When Zr3S2Se4 (No. 164) is calculated with HSE06+D3(BJ) (remark: without LO-TO splitting), the maximum zone-center phonon frequency (no LO-TO splitting) is 348 1/cm. When Sr2YInTe5 (No. 36) is calculated with r2SCAN+rVV10, the ΔE_hull is 12 meV atom⁻¹, the cohesive energy Ec is 4.09 eV per atom, the mass density is 5.53 g/cm3 and the ΔHf (incl. SOC) is -1.479 eV per atom. When VW3O8 (No. 59) is calculated with PBEsol+DMFT, the largest persistent d-electron local moment in the paramagnet is 0.634 μB, the max. d-shell μ_inst is 1.739 μB and the quasiparticle mass enhancement is 1.432. When Ho substituting for La (Ho_La) in LaGaOS2 (No. 57) (in the growth that favours it most) is calculated with r2SCAN with HSE06 band edges, the defect formation enthalpy with the Fermi energy at midgap is 1.11 eV. When bismuth diselenide (No. 12) is calculated with hybrid DFT (HSE06), the theoretical E_gap is 1.2 eV. When Cs2LiTlF6 (No. 225) is calculated with DFT (r2SCAN), the principal EFG component Vzz at the Cs site is 0.00 ×10²¹ V/m², the principal EFG component Vzz at the Li site is 0.00 ×10²¹ V/m², the principal EFG component Vzz at the Tl site is 0.00 ×10²¹ V/m², the principal EFG component Vzz at the F site is 10.9 ×10²¹ V/m² and the F quadrupolar asymmetry parameter ηQ is 0.00. When an Au interstitial defect (Au_i) in melt-quenched amorphous Ta2O5 (mean over sites, Fermi level at the valence band's top, against fcc Au) is calculated with DFT (r2SCAN) (remark: the same calculation in HSE06 failed its lab check; a learned potential made the glass), the formation energy in charge state +3 is -2.35 eV, the formation energy in charge state +2 is -1.20 eV, the formation energy in charge state +1 is -0.48 eV, the formation energy in charge state 0 is 2.79 eV and the formation energy in charge state -1 is 5.02 eV. We ran r2SCAN+rVV10 and r2SCAN on MgInAlSe4 (No. 82) and found that its largest longitudinal piezoelectric stress constant is 0.26 C m⁻², its maximum longitudinal piezoelectric strain coefficient is 5.1 pC/N, its highest shear-mode piezoelectric charge coefficient is 10.7 pC/N, its abs(dh) is 0.0 pC/N, its piezoelectric voltage constant g33 maximized over crystal orientation is 67.8 mV m/N and its largest electromechanical coupling k_t² is 1.3 %. We ran r2SCAN with HSE06 band edges on a Ta monovacancy (V_Ta) in titanite-type CaAlTaO5 and found that its transition level (-4/-5) above Ev is 3.15 eV and its transition level (-4/-5) below Ec is 2.40 eV. We ran r2SCAN with HSE06 band edges on a Mg interstitial defect (Mg_i) in beta-silicon nitride (remark: further charges may be stable) and found that its double donor level (+2/+1) above Ev is 4.30 eV, its double donor level (+2/+1) below Ec is 1.47 eV, its donor level (+1/0) above Ev is 4.96 eV and its donor level (+1/0) below Ec is 0.81 eV. When cubic spinel zinc germanate is calculated with DFT (r2SCAN), the largest ωLO among the polar modes is 753 1/cm. When SnTa3(PO4)6 (R3) is calculated with PBEsol+U, the second-order elastic constant C15 is 2.1 GPa. When N substituting for Se (N_Se) in Ag2CdGeTe2Se2 (No. 5) (in the growth that favours it most) is calculated with r2SCAN+rVV10 with HSE06 band edges, the defect formation enthalpy with the Fermi energy at midgap is 2.95 eV. We ran r2SCAN+rVV10 on tantalum(IV) sulfide (No. 12) and found that its Ta 5d orbital occupancy per atom is 3.8, its S 3p orbital occupancy per atom is 4.4 and its DOS-weighted average of E − EF over occupied S 3p states is -3.95 eV. When NiSiP (No. 216) is calculated with HSEsol, the theoretical E_gap is 0.0 eV. When C2H4K2N8O2 (No. 14) is calculated with r2SCAN+rVV10, the me* (DOS) is 8.2 m0, the electron effective density of states (Nc) at 300 K is 5.9e+20 cm^-3, the ΔE to next CB is 0.00 eV, the mh is 7.0 m0, the hole DOS effective mass is 9.0 m0 and the Nv at 300 K is 6.8e+20 cm^-3.